First-principles data

Compound & Space group & Method & Result \\
\hline
SrPtIn2 & Cmcm & PBEsol with spin–orbit coupling & resistivity at 300 K with current parallel to a 21 μΩ cm; electrical resistivity along the b axis at 300 K 30 μΩ cm; resistivity ρ$_c$ at T = 300 K 19 μΩ cm \\
LaPdPb & P-62m & r2SCAN & resistivity at 300 K with current parallel to a 66 μΩ cm; resistivity ρ$_c$ at T = 300 K 38 μΩ cm \\
Nb$_5$Pd$_4$P$_4$ & I4/m, No. 87 & r2SCAN & resistivity at 300 K with current parallel to a 71 μΩ cm; resistivity ρ$_c$ at T = 300 K 67 μΩ cm \\
NiGe$_2$ & Cmce, No. 64 & r2SCAN & resistivity at 300 K with current parallel to a 32 μΩ cm; electrical resistivity along the b axis at 300 K 14 μΩ cm; resistivity ρ$_c$ at T = 300 K 14 μΩ cm \\